Hf4AlN2 (Cmcm) was studied in r²SCAN, where its average QTAIM charge of Hf equals 1.32 e, its average QTAIM charge of Al equals -1.32 e and its average QTAIM charge of N equals -1.99 e.
Within r²SCAN, Tb2Ni2Sn (P4/mbm) is found to have a reflectance (λ = 450 nm) of 55 %, a reflectance (λ = 550 nm) of 52 %, a reflectance (λ = 633 nm) of 57 % and a reflectance (λ = 650 nm) of 57 %.
MnFe5Ni4 (Pmmm) was studied in r²SCAN (remark: doubtful), where its heat of formation equals -0.03 eV atom⁻¹.
Within r²SCAN, Sc2NiCu (Fm-3m) is found to have a heat of formation of -0.36 eV atom⁻¹.